Calculated properties

Mg<sub>2</sub>Mn<sub>3</sub>O<sub>8</sub> [#186]
functional: r2SCAN+U
average volume per atom: 10.2 A^3/atom